Simulation summary

Meep, on r2SCAN gives Ta7Zr9Ca16O41N7 (P1, No. 1) (gap: own, wavelength: 365, pitch: 164, height: 292) a flat-lens zone efficiency η under 365 nm illumination of 37.7 %.